| Compound | Symmetry | Theory | Remark | Result |
|---|---|---|---|---|
| Ge4SSe2Te | P2/m | DFT-r2SCAN | - | cell volume (8 atoms) 181.3 Å³ |
| AlIn₃O₆ | Imm2, #44 | DFT-r2SCAN | - | cell volume (40 atoms) 508.0 Å³ |
| Sr₄MnTi₃O₁₂ | Im3̄m, #229 | r2SCAN+U | - | unit cell volume (40 atoms) 467.6 Å³ |
| tetrataenite (NiFe) | - | DFT-PBEsol | - | cell volume V 21.55 Å³; number of formula units Z 1 |
| LiTlHg₂I₆ | R3̄, #148 | r2SCAN+rVV10 | - | volume of the conventional unit cell (hexagonal axes) 1190 Å³; number of atoms in the cell 30; volume per atom 39.66 Å³ |
| BaCdGa₃ | F222, #22 | DFT-PBEsol | - | unit cell volume (20 atoms) 458.7 Å³; volume per atom 22.94 Å³ |
| paraelectric lithium metaniobate | - | SevenNet-l3i5 (machine-learned potential) | - | conventional cell volume (hexagonal axes, 30 atoms) 334.4 Å³ |
| PdAuAgSn₂ | P3m1, #156 | optB88-vdW | - | cell volume V 106.1 Å³; number of formula units Z 1 |
| La₂ScAlO₆ | P4/mmm, #123 | DFT-PBEsol | - | volume of the conventional unit cell (10 atoms) 119.2 Å³; volume per atom 11.92 Å³ |
| KFePdF₆ | I4/mmm, #139 | r2SCAN+U | - | unit-cell volume 546.1 Å³; number of atoms in the cell 36 |
| Sr2LaZn | P4mm | DFT-r2SCAN | - | cell volume V 157.4 Å³; number of formula units Z 1; volume per atom 39.34 Å³ |
| LiMgPdSn | F-43m | PET-OMAD-S (machine-learned potential) | - | volume of the unit cell 265.3 Å³; number of formula units Z 4 |
| Pt2PdSn | P4/mmm | DFT-HSE06 | - | unit-cell volume 64.24 Å³; number of atoms in the cell 4; volume per atom 16.06 Å³ |
| Ca₂CdO₃ | P3̄m1, #164 | PET-MAD-S 1.6 (machine-learned potential) | - | volume of the conventional unit cell (6 atoms) 80.86 Å³; volume per atom 13.48 Å³ |
| MnBiBO₄ | Cmce, #64 | PBE+U | - | unit-cell volume 831.0 Å³; number of formula units Z 8; volume per atom 14.84 Å³ |
| K2PtCl6-type rubidium hexachlorotitanate(IV) | - | PET-MAD-S 1.6 (machine-learned potential) | - | unit cell volume 1004 Å³; number of atoms in the cell 36 |
| Sr4Pt3Ge | Pmm2 | DFT-r2SCAN | - | cell volume V 221.7 Å³; number of formula units Z 1 |
| EuCoTeO₆ | P3̄1c, #163 | r2SCAN+U | - | unit cell volume (Z = 2) 220.9 Å³; volume per atom 12.27 Å³ |
| zinc-blende InP | F-43m | GFN1-xTB (tight binding) | - | unit-cell volume 213.3 Å³; number of formula units Z 4 |
| Hf3MoC2N2 | P4mm | MACE-MPA-0 (machine-learned potential) | - | unit cell volume 93.82 Å³; number of formula units Z 1 |
| SnWO₄ (tin(II) tungstate) | C2/c, #15 | DFT-r2SCAN | - | unit cell volume 356.9 Å³; number of formula units Z 4 |
| Ca2LuNi7P3 | I-4m2 | MACE-MPA-0 (machine-learned potential) | - | conventional cell volume (Z = 2) 386.7 Å³; volume per atom 14.87 Å³ |
| Pb4Ir2Pt2C3N | Fmmm | DFT-r2SCAN | doubtful: two programs disagree under PBEsol | conventional cell volume 918.0 Å³; number of atoms in the cell 48 |
| MgAl₂HfO₆ | P4/mmm, #123 | DFT-PBE | - | volume of the conventional unit cell 97.24 Å³; number of formula units Z 1 |
| SnPbSeTe | P4/mmm, #123 | MS2 | - | cell volume 120.4 Å³; number of atoms in the cell 4 |
| Lu6AlGaN2 | Fm-3m | DFT-HSE06 | - | volume of the conventional unit cell (40 atoms) 790.2 Å³ |
| NiAgRu2 | P4/mmm | PET-OMat-S (machine-learned potential) | - | cell volume V (4 atoms) 55.70 Å³ |
| Ba₃BiO | Pm3̄m, #221 | DFT-PBE | - | unit cell volume 164.5 Å³; number of formula units Z 1 |
| Ir3Si5 | P21/c | DFT-r2SCAN | - | unit-cell volume (Z = 8) 945.9 Å³; volume per atom 14.78 Å³ |
| ZrSSe | P3m1, #156 | rev-vdW-DF2 | - | unit cell volume 72.05 Å³; number of atoms in the cell 3; volume per atom 24.02 Å³ |
| RbK₂Br₃ | I4/mmm, #139 | r2SCAN+rVV10 | - | volume of the unit cell (12 atoms) 441.7 Å³ |
| NbCu | P6̄m2, #187 | SCAN | - | unit-cell volume (Z = 1) 30.02 Å³; volume per atom 15.01 Å³ |